According to r²SCAN, Ba5Ge2N6 (C2/c) has a bulk modulus of 68 GPa.